First-principles data

When the scandium tungsten oxide ScWO4 (C2/m) is calculated with r2SCANh, the volume of the unit cell (24 atoms) is 274.3 Å³.
We ran r2SCAN+D4 on SbOF (P2_12_12_1) and found that its unit cell volume is 200.0 Å³ and its number of formula units Z is 4.
When Bi2Sc2Se4TeS (C2/m) is calculated with rev-vdW-DF2, the cell volume is 542.0 Å³ and the number of atoms in the cell is 20.
When ordered Si0.5Ge0.5 (Ama2) is calculated with DFT (PBE), the cell volume is 359.6 Å³ and the number of atoms in the cell is 16.